DFT results

r2SCAN gives Ni at infinite dilution in tetragonal HoMn₄Al₈ (I4/mmm, No. 139) (remark: it replaces Mn; with a chemical potential of -0.6 eV for the replaced atom) a solution enthalpy referenced to the pure solute element of -1.23 eV.

r²SCAN+rVV10 gives a dilute Si solute in rhombohedral Bi (R-3m) (remark: it replaces Bi) a solution enthalpy referenced to the pure solute element of 1.13 eV, an E_sol at the solubility limit of 1.13 eV and a volume change of -18.1 Å³ per solute atom.